## Rh₆Sc₅Zr in Cmmm
r²SCAN results
unit cell volume (24 atoms): 403.0 Å³
volume per atom: 16.79 Å³

## Hf9W4As in P63/mmc
r²SCAN results
unit cell volume (28 atoms): 566.4 Å³

## Br₃H₂ISc₂ in P3m1
DFT-LDA results
volume of the unit cell (Z = 1): 149.5 Å³

## Ag₂MgSr₃ in P4/mmm
SG4 results
volume of the conventional unit cell: 185.8 Å³
number of formula units Z: 1

## Cu₇Pd₂Sn₃ in Imm2
HSE results
unit cell volume (Z = 2): 354.7 Å³
volume per atom: 14.78 Å³

## Zr2Co21B6 in Fm-3m
r²SCAN results
conventional cell volume (Z = 4): 1172 Å³

## Al₃Ga₃In₂S₄Te₄ in Cm
rVV10 results
unit-cell volume: 896.5 Å³
number of formula units Z: 2
volume per atom: 28.02 Å³

## La₂Na₃Te₆Tm in C2/m
r2SCAN+rVV10 results
unit cell volume: 788.4 Å³
number of formula units Z: 2

## Sr2Ti2Sb2OF2 in I4/mmm
r²SCAN results
unit-cell volume (Z = 2): 353.9 Å³
volume per atom: 19.66 Å³

## Cm₃CdO₄ in R-3m
r²SCAN results
volume of the conventional unit cell (hexagonal axes): 368.1 Å³
number of atoms in the cell: 24

## AgI₆K₂Lu in Fm-3m
PET-OMat-S (machine-learned potential) results
volume of the unit cell: 1728 Å³
number of atoms in the cell: 40

## Ba₂Cu₅Li₄ in R-3m
r²SCAN results
conventional cell volume (hexagonal axes): 794.0 Å³
number of formula units Z: 3
volume per atom: 24.06 Å³

## B₂CaNiRu in I-4m2
r²SCAN results
conventional cell volume (Z = 2): 137.1 Å³

## Pb2CdF6 in P-62m
r²SCAN results
unit cell volume: 126.5 Å³
number of atoms in the cell: 9
volume per atom: 14.05 Å³

## RbPSSe2 in Immm
TM results
unit-cell volume: 573.9 Å³
number of formula units Z: 4

## CoFe₇Mo₁₂O₄₈ in P1
r2SCAN+U results
conventional cell volume: 1092 Å³
number of formula units Z: 1